Simulation summary

r2SCAN meta-GGA gives Cu2Zn3(AsO4)4 (space group P1) a shear modulus μ of 27.9 GPa, a modulus of elasticity in tension of 70.6 GPa, a Poisson's ratio σ of 0.26, a D_calc of 4.71 g/cm³, a K of 43.8 GPa and an A^U of 1.7.